Calculated properties

RuIrCo [#156]
functional: PBEsol
volume of the conventional unit cell: 76.46 Å³
number of atoms in the cell: 6
volume per atom: 12.74 Å³

LuZnF₅ [#15]
functional: PBEsol
volume of the conventional unit cell (28 atoms): 394.2 Å³